First-principles data

crystal, space group, system, observed, method, result
RbCrP2Se4S3, C2, -, -, r2SCAN+rVV10, Curie Weiss temperature -22 K
sillimanite (Al2SiO5), Pnma, "cobalt substitutional on aluminum, 4a (0, 0, 0), allowed μi giving the lowest defect ΔHf", -, r2SCAN with HSE06 band edges, formation energy with Fermi level in mid gap 0.68 eV
In3Te, P4/mmm, -, -, r2SCAN+rVV10, permittivity at 633 nm (ε1) -19; permittivity at 633 nm (ε2) 35
rhodonite (manganese metasilicate), P-1, -, "static permittivity 7.1 (rhodonite, natural mineral)", r2SCAN+U and HSE06, static permittivity 9
La4Cu4O4Se3S, P4mm, -, -, HSE06, electronic permittivity 6.34; refractive index 2.52; birefringence 0.177; reflectance below the gap 0.186; electronic polarisability 43.6 Å³ per formula unit
Y12InGa7, I4/mcm, -, -, r2SCAN, mean Bader basin volume (Y) 18.6 Å³; mean Bader basin volume (In) 46.3 Å³; mean Bader basin volume (Ga) 34.7 Å³
BiSnF5, C2/c, -, -, HSE06, calculated least direct gap 4.20 eV; calculated band gap with spin-orbit coupling 3.32 eV; calculated least direct gap with spin-orbit coupling 3.34 eV
Zr3O, P6322, -, -, HSE06, density of states within about 0.2 eV of the Fermi level 0.432 states/eV per atom